DFT results

Task: estimate the r2SCAN result for Y2Pd4Al5 (#69).
Answer: unscreened plasma energy of free electrons 3.52 eV, least unscreened plasma energy over polarisations 3.41 eV, lowest plasmon 14.24 eV, plasmonic quality −ε1/ε2 at 633 nm 0.28, sunlight absorbed by an opaque piece 42 % and daylight through a 10 nm film 33 %

Task: estimate the r2SCAN result for La2CuAl3 (#69).
Answer: unscreened plasma energy of free electrons 2.92 eV, lowest plasmon 12.50 eV, sunlight absorbed by an opaque piece 47 %, daylight through a 10 nm film 29 %, width of hyperbolic range 0.00 eV and mean interband ε2 from 800 to 2500 nm 27

Q: What does r2SCAN give for Y4Ru3In (#123)?
A: The unscreened plasma energy of free electrons is 4.47 eV, the least unscreened plasma energy over polarisations is 4.26 eV, the lowest plasmon is 11.42 eV, the plasmonic quality −ε1/ε2 at 633 nm is 0.20, the sunlight absorbed by an opaque piece is 43 % and the daylight through a 10 nm film is 35 %.

Task: estimate the r2SCAN result for Sc2SiP (#63).
Answer: unscreened plasma energy of free electrons 3.01 eV, least unscreened plasma energy over polarisations 2.40 eV, lowest plasmon 17.10 eV, sunlight absorbed by an opaque piece 55 %, daylight through a 10 nm film 29 % and width of hyperbolic range 0.00 eV

Q: What does r2SCAN give for Nb4InGeC2 (#187)?
A: The unscreened plasma energy of free electrons is 3.84 eV, the least unscreened plasma energy over polarisations is 2.54 eV, the lowest plasmon is 18.27 eV, the sunlight absorbed by an opaque piece is 45 %, the daylight through a 10 nm film is 24 % and the width of hyperbolic range is 0.00 eV.

Task: estimate the r2SCAN+U result for CaFeO3 (#74).
Answer: unscreened plasma energy of free electrons 2.98 eV, least unscreened plasma energy over polarisations 2.78 eV, lowest plasmon 4.48 eV, width of clear window above plasmon 0.00 eV, sunlight absorbed by an opaque piece 66 % and daylight through a 10 nm film 57 %

Task: estimate the r2SCAN result for TiPd4Cu (#12).
Answer: unscreened plasma energy of free electrons 4.16 eV, least unscreened plasma energy over polarisations 3.46 eV, lowest plasmon 8.57 eV, sunlight absorbed by an opaque piece 38 %, daylight through a 10 nm film 12 % and width of hyperbolic range 0.00 eV

Task: estimate the r2SCAN result for Mg3GaSn2 (C2/c).
Answer: unscreened plasma energy of free electrons 6.53 eV, least unscreened plasma energy over polarisations 5.59 eV, lowest plasmon 12.96 eV, plasmonic quality −ε1/ε2 at 633 nm 0.65, sunlight absorbed by an opaque piece 22 % and daylight through a 10 nm film 11 %

Task: estimate the r2SCAN result for La2Zn3InGa4 (P-4m2).
Answer: unscreened plasma energy of free electrons 4.05 eV, least unscreened plasma energy over polarisations 2.78 eV, lowest plasmon 13.13 eV, sunlight absorbed by an opaque piece 40 %, daylight through a 10 nm film 17 % and width of hyperbolic range 0.00 eV

Q: What does r2SCAN give for HfGe (Cmcm)?
A: The unscreened plasma energy of free electrons is 3.78 eV, the least unscreened plasma energy over polarisations is 3.40 eV, the lowest plasmon is 18.75 eV, the sunlight absorbed by an opaque piece is 45 %, the daylight through a 10 nm film is 23 % and the width of hyperbolic range is 0.00 eV.

Q: What does r2SCAN give for Ba4Pd3Au (#25)?
A: The unscreened plasma energy of free electrons is 2.79 eV, the least unscreened plasma energy over polarisations is 2.55 eV, the lowest plasmon is 8.02 eV, the sunlight absorbed by an opaque piece is 55 %, the daylight through a 10 nm film is 38 % and the width of hyperbolic range is 0.00 eV.

Task: estimate the r2SCAN result for Zr12ZnAl3 (P4/mmm).
Answer: unscreened plasma energy of free electrons 3.27 eV, lowest plasmon 16.11 eV, plasmonic quality −ε1/ε2 at 633 nm 0.07, sunlight absorbed by an opaque piece 38 %, daylight through a 10 nm film 20 % and width of hyperbolic range 0.00 eV

Q: What does r2SCAN give for Ca2RhGe2 (#12)?
A: The unscreened plasma energy of free electrons is 2.87 eV, the least unscreened plasma energy over polarisations is 1.83 eV, the lowest plasmon is 14.69 eV, the sunlight absorbed by an opaque piece is 52 %, the daylight through a 10 nm film is 31 % and the width of hyperbolic range is 0.00 eV.

Task: estimate the r2SCAN+rVV10 result for Sr8P5Se (#82).
Answer: unscreened plasma energy of free electrons 1.44 eV, lowest plasmon 13.37 eV, sunlight absorbed by an opaque piece 77 %, daylight through a 10 nm film 83 %, width of hyperbolic range 0.00 eV and mean interband ε2 from 800 to 2500 nm 3.0

Task: estimate the r2SCAN result for V2Ni3Rh3 (#47).
Answer: unscreened plasma energy of free electrons 3.41 eV, least unscreened plasma energy over polarisations 2.93 eV, lowest plasmon 23.80 eV, plasmonic quality −ε1/ε2 at 633 nm 0.18, sunlight absorbed by an opaque piece 30 % and daylight through a 10 nm film 8 %

Task: estimate the r2SCAN result for CaCuSn4 (#63).
Answer: unscreened plasma energy of free electrons 5.76 eV, least unscreened plasma energy over polarisations 3.15 eV, lowest plasmon 13.11 eV, plasmonic quality −ε1/ε2 at 633 nm 0.51, sunlight absorbed by an opaque piece 28 % and daylight through a 10 nm film 17 %

Task: estimate the r2SCAN result for Sc4RhGa3 (Pmm2).
Answer: unscreened plasma energy of free electrons 3.13 eV, least unscreened plasma energy over polarisations 1.55 eV, lowest plasmon 13.86 eV, plasmonic quality −ε1/ε2 at 633 nm 0.20, sunlight absorbed by an opaque piece 43 % and daylight through a 10 nm film 33 %

Task: estimate the r2SCAN result for NbRuPd (#12).
Answer: unscreened plasma energy of free electrons 4.50 eV, least unscreened plasma energy over polarisations 3.60 eV, lowest plasmon 10.50 eV, sunlight absorbed by an opaque piece 38 %, daylight through a 10 nm film 12 % and width of hyperbolic range 0.00 eV

Task: estimate the r2SCAN+rVV10 result for YAuSb (#156).
Answer: unscreened plasma energy of free electrons 4.19 eV, least unscreened plasma energy over polarisations 4.01 eV, lowest plasmon 6.32 eV, sunlight absorbed by an opaque piece 53 %, daylight through a 10 nm film 28 % and width of hyperbolic range 0.00 eV

Task: estimate the r2SCAN result for CaIrGa5 (#123).
Answer: unscreened plasma energy of free electrons 5.12 eV, lowest plasmon 14.53 eV, plasmonic quality −ε1/ε2 at 633 nm 0.31, sunlight absorbed by an opaque piece 37 %, daylight through a 10 nm film 23 % and width of hyperbolic range 0.00 eV

Task: estimate the r2SCAN result for Zn2InAs2 (P-3m1).
Answer: unscreened plasma energy of free electrons 4.40 eV, least unscreened plasma energy over polarisations 4.16 eV, lowest plasmon 14.54 eV, sunlight absorbed by an opaque piece 50 %, daylight through a 10 nm film 20 % and width of hyperbolic range 0.00 eV

Q: What does r2SCAN give for SrZnIn (C2/m)?
A: The unscreened plasma energy of free electrons is 3.72 eV, the least unscreened plasma energy over polarisations is 3.08 eV, the lowest plasmon is 10.90 eV, the plasmonic quality −ε1/ε2 at 633 nm is 0.19, the sunlight absorbed by an opaque piece is 42 % and the daylight through a 10 nm film is 23 %.

Q: What does r2SCAN give for Sc4CPSe2 (#10)?
A: The unscreened plasma energy of free electrons is 3.43 eV, the least unscreened plasma energy over polarisations is 2.89 eV, the lowest plasmon is 1.10 eV, the width of clear window above plasmon is 0.08 eV, the sunlight absorbed by an opaque piece is 64 % and the daylight through a 10 nm film is 38 %.

Task: estimate the r2SCAN result for ordered SrTa0.5Nb0.5O3 (#225).
Answer: unscreened plasma energy of free electrons 4.80 eV, lowest plasmon 2.21 eV, width of clear window above plasmon 0.21 eV, plasmonic quality −ε1/ε2 at 633 nm 1.7, sunlight absorbed by an opaque piece 39 % and daylight through a 10 nm film 91 %

Q: What does r2SCAN+U give for CuRh2O4 (#227)?
A: The unscreened plasma energy of free electrons is 1.84 eV, the lowest plasmon is 8.48 eV, the sunlight absorbed by an opaque piece is 73 %, the daylight through a 10 nm film is 61 % and the mean interband ε2 from 800 to 2500 nm is 4.6.

Q: What does r2SCAN+rVV10 give for ScI2 (#186)?
A: The unscreened plasma energy of free electrons is 2.81 eV, the least unscreened plasma energy over polarisations is 0.49 eV, the lowest plasmon is 1.65 eV, the width of clear window above plasmon is 1.53 eV, the sunlight absorbed by an opaque piece is 69 % and the daylight through a 10 nm film is 94 %.

Q: What does r2SCAN give for Y2Zr3Rh2 (#12)?
A: The unscreened plasma energy of free electrons is 2.80 eV, the least unscreened plasma energy over polarisations is 2.24 eV, the lowest plasmon is 13.28 eV, the plasmonic quality −ε1/ε2 at 633 nm is 0.13, the sunlight absorbed by an opaque piece is 41 % and the daylight through a 10 nm film is 25 %.

Q: What does r2SCAN give for Sc5AsSe5 (#12)?
A: The unscreened plasma energy of free electrons is 3.46 eV, the least unscreened plasma energy over polarisations is 2.96 eV, the lowest plasmon is 1.31 eV, the width of clear window above plasmon is 0.00 eV, the sunlight absorbed by an opaque piece is 65 % and the daylight through a 10 nm film is 67 %.

Q: What does r2SCAN give for BaAu2Al3 (C2/m)?
A: The unscreened plasma energy of free electrons is 4.22 eV, the least unscreened plasma energy over polarisations is 2.26 eV, the lowest plasmon is 11.31 eV, the plasmonic quality −ε1/ε2 at 633 nm is 0.44, the sunlight absorbed by an opaque piece is 35 % and the daylight through a 10 nm film is 26 %.

Q: What does r2SCAN give for Ta4CoP (P4/mcc)?
A: The unscreened plasma energy of free electrons is 2.13 eV, the least unscreened plasma energy over polarisations is 1.97 eV, the sunlight absorbed by an opaque piece is 42 %, the daylight through a 10 nm film is 15 % and the mean interband ε2 from 800 to 2500 nm is 41.

Task: estimate the r2SCAN result for Ca6In5Ge (#65).
Answer: unscreened plasma energy of free electrons 4.44 eV, least unscreened plasma energy over polarisations 4.22 eV, lowest plasmon 11.62 eV, plasmonic quality −ε1/ε2 at 633 nm 0.87, sunlight absorbed by an opaque piece 33 % and daylight through a 10 nm film 38 %

Q: What does r2SCAN give for Zr6Rh16Si7 (#225)?
A: The unscreened plasma energy of free electrons is 2.39 eV, the lowest plasmon is 20.90 eV, the sunlight absorbed by an opaque piece is 39 %, the daylight through a 10 nm film is 16 % and the mean interband ε2 from 800 to 2500 nm is 50.